1. CS2 (space group P42/mnm): rVV10 volume of the conventional unit cell 153.5 Å³, number of formula units Z 2
2. Ba2ZnSeO6 (space group Fm-3m): vdW-DF3-opt1 volume of the conventional unit cell 508.9 Å³, number of formula units Z 4
3. Al3P2As (space group No. 156): PBEsol volume of the conventional unit cell (6 atoms) 127.5 Å³
4. Cr5B3 (space group No. 140): PET-OMATPES (a learned potential that was trained on r2SCAN), at its own relaxed structure and not DFT's volume of the conventional unit cell (Z = 4) 289.3 Å³
5. Cs2SrMg2S4 (space group No. 12): r2SCAN volume of the conventional unit cell (18 atoms) 537.8 Å³
6. alpha-NaVO2: PBE volume of the conventional unit cell (hexagonal axes) 125.3 Å³, number of formula units Z 3
7. CaYPd2Sn2 (space group No. 164): PBEsol volume of the conventional unit cell 131.5 Å³, number of formula units Z 1, volume per atom 21.91 Å³
8. lithium cerium tetraphosphate (space group No. 15): r2SCAN+U volume of the conventional unit cell 932.4 Å³, number of atoms in the cell 72
9. BeZn3Se4 (space group No. 160): PBEsol volume of the conventional unit cell (hexagonal axes, Z = 3) 503.6 Å³, volume per atom 20.99 Å³
10. MgZnO2 (space group No. 42): vdW-DF-cx volume of the conventional unit cell (64 atoms) 779.7 Å³
11. silver (space group No. 225): HSE06+D3 volume of the conventional unit cell (4 atoms) 65.92 Å³
12. RuRh2Pt (space group I-4m2): WC volume of the conventional unit cell 111.4 Å³, number of atoms in the cell 8